DFT results

## InVF6 (Fm-3m)
HSE06 results
calculated band gap: 3.67 eV

## Al2 La1 Ni1 Ru1 (P4/nmm)
PBEsol+DMFT results
calculated band gap: 0.00 eV

## Al1 Ba3 H1 O4 (Pnma)
DD-RSH-CAM with spin-orbit coupling results
calculated band gap: 6.42 eV

## C₆H₁₃Cl₂NO (P-1)
r²SCAN+rVV10 results
calculated band gap: 5.26 eV

## Cu3 Pd4 Sn2 (C2/m), +1% equibiaxial strain in (100)
HISS results
calculated band gap: 0.00 eV

## AlB5N3Sb3 (Amm2)
OFR2 results
calculated band gap: 0.00 eV

## Cl8 Ge1 Nb1 (Cmmm)
r²SCAN+rVV10 results
calculated band gap: 1.34 eV

## Mo5 V3 (P4/mmm), pressure: 16 GPa
HSE06 results
calculated band gap: 0.00 eV